{"formula": "trigonal Zr4S2Se5Te", "sg": "P3m1", "xc": "r2SCAN+D3(BJ)", "volume of the conventional unit cell [Å³]": 305.4, "number of formula units Z": 1, "volume per atom [Å³]": 25.45}
{"formula": "monoclinic ordered KNaSi0.25Ge0.75As2", "sg": "C2", "xc": "GGA-PBE", "unit-cell volume [Å³]": 1157, "number of atoms in the cell": 40, "volume per atom [Å³]": 28.93}
{"formula": "YScN2", "sg": "P2/m", "xc": "PET-OMat-S (machine-learned potential)", "unit-cell volume (4 atoms) [Å³]": 52.93}
{"formula": "cubic Sc-Tl compound Sc3Tl", "sg": "Pm-3m", "xc": "LDA", "unit-cell volume [Å³]": 84.85, "number of atoms in the cell": 4, "volume per atom [Å³]": 21.21}
{"formula": "CuSb4", "sg": "Ccce", "xc": "LDA", "volume of the conventional unit cell [Å³]": 483.7, "number of atoms in the cell": 20}
{"formula": "monoclinic RbKCoO3 (rubidium potassium cobalt oxide)", "sg": "P21/m", "xc": "r2SCAN+U", "unit cell volume (Z = 2) [Å³]": 226.4}
{"formula": "Rb3B6O10Br", "sg": "R3m", "xc": "r²SCAN", "volume of the conventional unit cell (hexagonal axes) [Å³]": 831.6, "number of atoms in the cell": 60}
{"formula": "trigonal Zn2LaS3 (zinc lanthanum sulfide)", "sg": "P-3m1", "xc": "GGA-PBEsol", "cell volume [Å³]": 112.0, "number of atoms in the cell": 6}
{"formula": "triclinic Ir-Rh-Sn compound Ir5RhSn8", "sg": "P1", "xc": "GGA-PBEsol", "cell volume V (Z = 1) [Å³]": 276.5}
{"formula": "cubic YbAs (ytterbium arsenide)", "sg": "Fm-3m", "xc": "r²SCAN", "unit cell volume [Å³]": 192.7, "number of atoms in the cell": 8, "volume per atom [Å³]": 24.09}
{"formula": "tetragonal Hf2NbAs (hafnium niobium arsenide)", "sg": "P4/mmm", "xc": "HSE", "cell volume V [Å³]": 75.44, "number of formula units Z": 1, "volume per atom [Å³]": 18.86}
{"formula": "monoclinic Bi2In4S9 (bismuth indium sulfide)", "sg": "P21/m", "xc": "r2SCAN+rVV10", "cell volume V [Å³]": 704.4, "number of atoms in the cell": 30}